Calculated properties

r2SCAN predicts that cubic Laves phase ZrZn2 has a vibrational entropy (50 K) of 7.8 J/(mol K), a vibrational entropy (100 K) of 33.3 J/(mol K), a vibrational entropy (200 K) of 75.3 J/(mol K), a vibrational entropy (298 K) of 103.2 J/(mol K), a vibrational entropy (600 K) of 154.2 J/(mol K) and a vibrational entropy (1000 K) of 192.0 J/(mol K). r2SCAN gives YMgAu4 (C2/m) an energy above hull of 29 meV/atom, a cohesive energy of 3.93 eV/atom, a states at Fermi level of 0.37 per eV per atom, an unenhanced Sommerfeld coefficient of 5.16 mJ/(mol K²), a density of 12.86 g/cm³ and a formation energy with spin-orbit coupling of -0.683 eV/atom.